MnPd in Pm3̄m | PET-OMat (a learned potential that was trained on PBE), at its own relaxed structure and not DFT's (remark: in space group P4/mmm) | formation energy -0.17 eV per atom
SrCuAu₁₁ in C2/m | DFT (r2SCAN) | nearest neighbours (Cu–Au) 2.65 Å | nearest neighbours (Au–Au) 2.76 Å | nearest neighbours (Sr–Au) 3.26 Å